Simulation summary

r²SCAN gives Ga$_2$YCa [Amm2, no. 38] a modulus of rigidity of 39.1 GPa, an elastic modulus (E) of 95.0 GPa, a Poisson's ratio σ of 0.21, a calculated density of 4.48 g/cm3, a B of 55.3 GPa and a universal elastic anisotropy index of 0.27.

r²SCAN gives Al$_5$Ag [P$\bar{3}$m1, no. 164] a modulus of rigidity of 30 GPa and an elastic modulus (E) of 81 GPa.

r2SCAN+rVV10 gives SnLa$_2$Te [C2/c, no. 15] a modulus of rigidity of 29 GPa and an elastic modulus (E) of 73 GPa.

r2SCAN+U predicts that VMnMg$_{14}$O$_{16}$ [P4/mmm, no. 123] has a modulus of rigidity of 127 GPa, an elastic modulus (E) of 304 GPa, a Poisson's ratio σ of 0.20, a calculated density of 3.84 g/cm3, a B of 167 GPa and a universal elastic anisotropy index of 0.09.

r²SCAN predicts that AlCu$_2$La$_2$ [Immm, no. 71] has a modulus of rigidity of 15.9 GPa, an elastic modulus (E) of 43.7 GPa, a Poisson's ratio σ of 0.37, a calculated density of 6.38 g/cm3, a B of 51.3 GPa and a universal elastic anisotropy index of 1.2.

r2SCAN+rVV10 gives Cu$_2$Bi$_5$Cs$_3$S$_{10}$ [Pnnm, no. 58] a modulus of rigidity of 19.8 GPa, an elastic modulus (E) of 50.0 GPa, a Poisson's ratio σ of 0.26, a calculated density of 5.74 g/cm3, a B of 33.9 GPa and a universal elastic anisotropy index of 0.45.

r²SCAN gives AlTi$_2$Si$_3$ [Amm2, no. 38] a modulus of rigidity of 108 GPa and an elastic modulus (E) of 256 GPa.

r²SCAN gives Ru5Ir3 [Pmm2] a modulus of rigidity of 185 GPa, an elastic modulus (E) of 473 GPa, a Poisson's ratio σ of 0.28, a calculated density of 16.3 g/cm3, a B of 355 GPa and a universal elastic anisotropy index of 0.21.

r²SCAN predicts that Mn$_4$CaSi$_2$ [P4$_2$/mnm, no. 136] has a modulus of rigidity of 55 GPa and an elastic modulus (E) of 132 GPa.

r²SCAN predicts that RhVNb$_2$ [Ama2, no. 40] has a modulus of rigidity of 95.5 GPa, an elastic modulus (E) of 250 GPa, a Poisson's ratio σ of 0.31, a calculated density of 8.88 g/cm3, a B of 216 GPa and a universal elastic anisotropy index of 0.50.

r²SCAN predicts that YScGe2O7 [C2] has a modulus of rigidity of 47.0 GPa, an elastic modulus (E) of 126 GPa, a Poisson's ratio σ of 0.35, a calculated density of 4.51 g/cm3, a B of 130 GPa and a universal elastic anisotropy index of 2.2.

r²SCAN gives GaGd [Cmcm, no. 63] a modulus of rigidity of 40.6 GPa, an elastic modulus (E) of 101 GPa, a Poisson's ratio σ of 0.25, a calculated density of 7.72 g/cm3, a B of 66.3 GPa and a universal elastic anisotropy index of 0.89.

r²SCAN predicts that ZnCu$_2$O$_4$ [Fd$\bar{3}$m, no. 227] has a modulus of rigidity of 70 GPa and an elastic modulus (E) of 186 GPa.

r²SCAN predicts that TbPtIn5 [P4/mmm] has a modulus of rigidity of 29 GPa and an elastic modulus (E) of 78 GPa.

r²SCAN gives Al$_{11}$ZnTi$_4$ [P4mm, no. 99] a modulus of rigidity of 91.5 GPa, an elastic modulus (E) of 217 GPa, a Poisson's ratio σ of 0.19, a calculated density of 3.71 g/cm3, a B of 115 GPa and a universal elastic anisotropy index of 0.10.

r²SCAN gives PdRhP [P4/nmm, no. 129] a modulus of rigidity of 60.1 GPa, an elastic modulus (E) of 162 GPa, a Poisson's ratio σ of 0.35, a calculated density of 9.25 g/cm3, a B of 179 GPa and a universal elastic anisotropy index of 1.3.

r²SCAN gives Hg$_5$Pd$_6$Ni [P4/mmm, no. 123] a modulus of rigidity of 37 GPa and an elastic modulus (E) of 101 GPa.

r²SCAN predicts that SnMg$_2$SiP$_4$ [I$\bar{4}$, no. 82] has a modulus of rigidity of 33 GPa and an elastic modulus (E) of 87 GPa.

r²SCAN predicts that δ-Pd2Al3 [P-3m1] has a modulus of rigidity of 74 GPa and an elastic modulus (E) of 189 GPa.

r²SCAN predicts that PtNiSr [P6$_3$/mmc, no. 194] has a modulus of rigidity of 38.8 GPa, an elastic modulus (E) of 101 GPa, a Poisson's ratio σ of 0.30, a calculated density of 8.74 g/cm3, a B of 78.3 GPa and a universal elastic anisotropy index of 0.48.

r²SCAN predicts that Dy3Os [Pnma] has a modulus of rigidity of 31.2 GPa, an elastic modulus (E) of 81.4 GPa, a Poisson's ratio σ of 0.30, a calculated density of 10.7 g/cm3, a B of 68.6 GPa and a universal elastic anisotropy index of 0.26.

r²SCAN gives TiCaAs$_2$ [R$\bar{3}$m, no. 166] a modulus of rigidity of 47.9 GPa, an elastic modulus (E) of 119 GPa, a Poisson's ratio σ of 0.25, a calculated density of 4.66 g/cm3, a B of 78.2 GPa and a universal elastic anisotropy index of 0.96.

r²SCAN gives ordered YIn$_{0.25}$Al$_{0.75}$ [P4/mmm, no. 123] a modulus of rigidity of 34.9 GPa, an elastic modulus (E) of 88.8 GPa, a Poisson's ratio σ of 0.27, a calculated density of 4.74 g/cm3, a B of 65.0 GPa and a universal elastic anisotropy index of 3.5.

r2SCAN+U gives MnNb4O12 [P1] a modulus of rigidity of 57.8 GPa, an elastic modulus (E) of 143 GPa, a Poisson's ratio σ of 0.23, a calculated density of 4.84 g/cm3, a B of 87.3 GPa and a universal elastic anisotropy index of 0.35.